Calculated properties

## Se6 Ta2 Zr1 (space group C2/m)
r²SCAN+rVV10 results
46 component of the elastic stiffness tensor in Voigt notation: 19.0 GPa

## Co1 In6 Sr1 (space group P4/mmm)
r2SCAN results
atomic volume: 25.0 Å³ per atom

## LiPb2US5 (space group Cmc21)
HSE06 results
computed smallest direct gap: 1.65 eV

## Al2 C2 Cr1 Nb3(112̄0) slab (space group P3m1), 6.1 Å slab
HSE06 results
computed electronic band gap: 0.00 eV

## Ho2SiO5 (space group P21/c), at 600 K
r2SCAN results
lattice thermal conductivity: 1.6 W m-1 K-1
lattice thermal conductivity κl in the absence of isotopic disorder: 1.6 W m-1 K-1
lattice thermal conductivity including grain-boundary scattering (100 nm grains): 1.5 W m-1 K-1
thermal diffusivity α (lattice only): 0.54 mm²/s
isochoric heat capacity per unit volume: 3.04 MJ/(m³ K)
heat-capacity-weighted phonon–phonon linewidth in per cent of frequency: 5.1

## Pt1 Sc2 Sn2 (space group C2/m)
r2SCAN results
per-atom electron population of the occupied Sc(3d) states: 1.8
centroid of the occupied Sc 3d PDOS (EF = 0): -1.98 eV
per-atom electron population of the occupied Pt(5d) states: 9.0
centroid of the occupied Pt 5d PDOS (EF = 0): -4.02 eV
per-atom electron population of the occupied Sn(5s) states: 1.4
centroid of the occupied Sn 5s PDOS (EF = 0): -8.04 eV

## Ac6 S14 Si2 Zn1 (space group P3)
r²SCAN+rVV10 results
average Bader volume per Zn atom: 14.5 Å3
average Bader volume per Ac atom: 24.0 Å3
average Bader volume per Si atom: 5.5 Å3
average Bader volume per S atom: 29.4 Å3

## Hf1 Nb2 O7 (space group C2/c)
r²SCAN+rVV10 results
crystallographic density Dx: 6.52 g cm⁻³
ΔE vs. competing phases: 16 meV/atom
atomisation energy per atom: 7.21 eV atom⁻¹

## Pd2 Zn3 (space group R3̄m)
r2SCAN results
density of states N(E) averaged over approximately EF ± 0.2 eV: 0.188 states/eV per atom

## Bi1 Hf1 Te1, nanosheet, bilayer, 180° twist, Te on top of Bi
r²SCAN+D3(BJ) results
density of states N(E) averaged over approximately EF ± 0.2 eV: 0.424 states/eV per atom
interlayer binding energy Eb of the two sheets: 0.283 J m⁻²

## Be4 H21 Si11 (space group P1̄)
r2SCAN results
computed Kane parameter Ep for the transition across the lowest direct bandgap: 0.00 eV

## SrCuInSe3 (space group P21/m), at 300 K
r²SCAN+rVV10 results
third-order anharmonic force in classically sampled thermal configurations as a percent of the harmonic force: 24
percent 4-phonon contribution to τ⁻¹ of heat-carrying phonons: 7
coherences' conductivity κC as a percentage of total lattice thermal conductivity: 16

## I1 K1 (space group Pm3̄m)
r²SCAN+rVV10 results
shear modulus: 9 GPa
modulus of elasticity: 22 GPa
experiment: I1 K1 (Fm-3m): Young's modulus = 14 GPa; I1 K1 (rock salt, Fm-3m): shear modulus = 5.97 GPa (single crystal, 295 K, Hill average of single-crystal constants, ultrasonic pulse)

## A-Gd₂O₃(011̄1) slab, O termination above Gd
r2SCAN results
surface LUMO depth below the bulk conduction band minimum: 0.21 eV
mean of the two principal surface stresses (tension positive): 2.0 N/m

## In1 Nb3 Ti1 (space group C2/m)
r2SCAN results
g(EF): 0.81 per eV per atom

## Cs1 Ge1 O3 Rb1 (space group C2/m)
r2SCAN results
per-atom electron population of the occupied Cs(5p) states: 5.9
occupied Cs 5p band centre relative to the VBM: -6.72 eV
per-atom electron population of the occupied Rb(4p) states: 6.0
occupied Rb 4p band centre relative to the VBM: -9.15 eV
per-atom electron population of the occupied Ge(4s) states: 0.6
occupied Ge 4s band centre relative to the VBM: -6.13 eV

## WF5 (space group C2/c)
r²SCAN+U+rVV10 results
electron effective mass: 5.10 mₑ

## Sr3In4Bi4 (space group Immm)
r²SCAN+rVV10 results
intensity reflection coefficient at 450 nm: 56 %
intensity reflection coefficient at 550 nm: 53 %
intensity reflection coefficient at 633 nm: 52 %
intensity reflection coefficient at 650 nm: 52 %

## LaPdZn3 (space group P63/mmc)
r2SCAN results
ħω_p (intraband, unscreened): 3.41 eV
lowest plasmon energy ħω_pl: 12.15 eV
plasmonic figure of merit −ε′/ε″ at 633 nm: 0.40
solar-weighted absorptance of an optically thick sample: 37 %
visible light transmission (VLT) through a 10 nm film: 28 %
width of the photon-energy range with hyperbolic dispersion: 0.00 eV

## RbBiAuCl6 (space group C2)
r²SCAN+rVV10 shifted to the HSE06 gap results
refractive index n (λ → ∞): 1.88
ε_inf: 3.52
refractive index at 589 nm: 1.91
birefringence Δn at long wavelengths: 0.140
Δn at 589 nm: 0.143
threshold energy for direct absorption of 1 per micrometer: 1.83 eV

## Cu1 Mn1 Pt1 Rh1 (space group Pmmm)
r2SCAN results
N(EF) including spin-orbit coupling: 0.69 per eV per atom
atomization energy per atom with SOC: 4.71 eV atom⁻¹

## Hf1 S4 Zr1 (space group C2/c), neutral Zr vacancy defect (VZr), calculated in a cell of 36 atoms
optPBE-vdW results
remark: doubtful: the moment doesn't fit the electron count, so bands are partly filled on this k-mesh
computed largest energy gap near the Fermi level: 1.036 eV
computed energy separation between the highest filled and lowest empty states: 0.000 eV

## Rh4 Ru1 (space group I4/m)
r2SCAN results
atomic volume: 13.7 Å³ per atom

## Li₃CmS₃ (space group R3̄)
r2SCAN results
hole effective mass in the ab plane: 2.5 mₑ
hole effective mass along c: 0.89 mₑ

## Hf1 Ti1 Zn4 (space group F4̄3m)
r2SCAN results
on-site magnetic moment m_Hf: 0.42 Bohr magnetons
on-site magnetic moment m_Ti: 1.37 Bohr magnetons

## SrPdMnGe2 (space group I-4m2)
PBEsol+DMFT results
max. long-lived d moment (PM state): 3.295 Bohr magnetons
largest instantaneous d-electron local moment: 3.499 Bohr magnetons

## La1 Si1 Sr2 (space group I4/mmm)
r2SCAN results
computed electronic band gap: 0.00 eV

## AgAuInAlS2Se2 (space group C2)
PBEsol+D3 results
remark: doubtful: it includes the strain energy of another functional's geometry
alloy formation enthalpy from the C2 parent compounds Au₂InAlS₂Se₂ and Ag₂InAlS₂Se₂: -5.014 meV/atom

## F4 Fe1 Mg1 (space group P1̄)
r²SCAN+U results
energy above hull (E_hull): 74 meV/atom
crystallographic density Dx: 3.74 g cm⁻³

## CrB3 (space group R-3m)
r2SCAN results
energy above hull (E_hull): 71 meV/atom
atomisation energy per atom: 5.74 eV atom⁻¹
crystallographic density Dx: 4.29 g cm⁻³

## Ac1 Ba2 O6 Sb1 (space group C2/m)
r²SCAN shifted to the HSE06 gap results
refractive index n (λ → ∞): 1.94
ε_inf: 3.75
refractive index at 589 nm: 1.97
birefringence Δn at long wavelengths: 0.020
Δn at 589 nm: 0.022
Abbe value: 42

## chalcopyrite CuBSe2 (space group I-42d), (102) surface, ending in Se over Cu2B2Se2
r2SCAN results
surface energy: 0.38 J m⁻²